compound & space group & method & result \\
\hline
cubic Ni2Zn3Ge & Fd-3m, #227 & r2SCAN & unit cell volume (96 atoms) 1244 Å³; volume per atom 12.96 Å³ \\
NaNpBr4 & Imma & r2SCAN+U & unit cell volume (24 atoms) 890.9 Å³; volume per atom 37.12 Å³ \\
orthorhombic CsCuZrSe3 & Cmcm, #63 & PBE & unit cell volume (24 atoms) 660.7 Å³; volume per atom 27.53 Å³ \\
cubic Lu3ZrS4 & Pm-3m, #221 & PBE & unit cell volume 152.9 Å³; number of formula units Z 1 \\
rhombohedral InGa6Sb7 & R3, #146 & MACE-MPA-0+D3(BJ) (machine-learned potential) & unit cell volume (hexagonal axes) 1239 Å³; number of formula units Z 3 \\
tetragonal IrCo4 & I4/m, #87 & PET-OMat-S (machine-learned potential) & unit cell volume (10 atoms) 116.8 Å³; volume per atom 11.68 Å³ \\
orthorhombic SrSn2Se3 & Immm, #71 & rMS-RPBEl & unit cell volume (12 atoms) 351.9 Å³ \\
Zr2I3Cl3 & Amm2 & r2SCAN+rVV10 & unit cell volume 542.6 Å³; number of formula units Z 2 \\
orthorhombic CaZnGa2Si & Imm2, #44 & PBEsol & unit cell volume 185.7 Å³; number of formula units Z 2 \\
body-centered orthorhombic beryllium hydride & - & SCAN & unit cell volume (36 atoms) 277.9 Å³ \\
tetragonal Nb2CrIr & P4/mmm, #123 & MACE-MPA-0 (machine-learned potential) & unit cell volume (4 atoms) 62.43 Å³ \\
trigonal HfNi2P2 & P-3m1, #164 & LDA & unit cell volume (Z = 1) 67.69 Å³ \\